Compound & Symmetry & Functional & Remark & Result \\
\hline
Ho4Mn3RuSi4 & Pm & DFT-r2SCAN & - & density 7.71 g/cm³; energy above competing phases 20 meV/atom; states at Fermi level 0.41 per eV per atom \\
CrSbS & P2$_1$3 & DFT-r2SCAN & without LO-TO splitting & highest zone-center phonon frequency 310 cm⁻¹ \\